Calculated properties

Calculations on trigonal GaSiAsSe (No. 156) with r2SCAN+rVV10 yield an isochoric heat capacity (50 K) of 26.4 J/(mol K), an isochoric heat capacity (100 K) of 54.0 J/(mol K), an isochoric heat capacity (200 K) of 80.8 J/(mol K), an isochoric heat capacity (298 K) of 90.0 J/(mol K), an isochoric heat capacity (600 K) of 97.2 J/(mol K) and an isochoric heat capacity (1000 K) of 98.8 J/(mol K).